Computed values

Calculations on Fe$_2$SbI$_8$ (space group Cm) with r2SCAN+U+rVV10 yield a field gradient Vzz (Sb) of 2.33 ×10²¹ V/m², a field gradient's asymmetry (Sb) of 0.82, a quadrupole coupling size (Sb) of 30.5 MHz and a highest NQR line (Sb) of 8.32 MHz. Calculations on Cu$_2$SiO$_3$ (space group Cmc2$_1$) with r2SCAN yield a field gradient Vzz (Cu) of -6.86 ×10²¹ V/m², a field gradient's asymmetry (Cu) of 0.42, a quadrupole coupling size (Cu) of 36.5 MHz, a highest NQR line (Cu) of 18.8 MHz, a field gradient Vzz (Si) of -1.51 ×10²¹ V/m² and a field gradient's asymmetry (Si) of 0.65.